DFT-r2SCAN run on ErTi2Ga4 (I4/mmm) finished: worst-axis resistivity scaling figure of merit ρ0 × λ = 23.1 ×10⁻¹⁶ Ω m²
DFT-r2SCAN run on VWN (P4/nmm) finished: worst-axis resistivity scaling figure of merit ρ0 × λ = 26.2 ×10⁻¹⁶ Ω m²
DFT-r2SCAN run on Sc₄Sb₃As (Cmmm, no. 65) finished: worst-axis resistivity scaling figure of merit ρ0 × λ = 65.1 ×10⁻¹⁶ Ω m²
DFT-r2SCAN run on Zn₆Ga₈Al (P3̄1m, no. 162) finished: worst-axis resistivity scaling figure of merit ρ0 × λ = 10.5 ×10⁻¹⁶ Ω m²
DFT-r2SCAN run on SrCaPt2 (P-6m2) finished: worst-axis resistivity scaling figure of merit ρ0 × λ = 42.1 ×10⁻¹⁶ Ω m²
DFT-r2SCAN run on La₆Ru₂Ir (C2/m, no. 12) finished: worst-axis resistivity scaling figure of merit ρ0 × λ = 34.3 ×10⁻¹⁶ Ω m², spin polarisation of the current = 5 %
DFT-r2SCAN run on CaCePt₂As₂ (P3̄m1, no. 164) finished: worst-axis resistivity scaling figure of merit ρ0 × λ = 81.1 ×10⁻¹⁶ Ω m², spin polarisation of the current = -27 %
DFT-r2SCAN run on Pu2RuAg (P4/mmm) finished: worst-axis resistivity scaling figure of merit ρ0 × λ = 31.5 ×10⁻¹⁶ Ω m², spin polarisation of the current = -69 %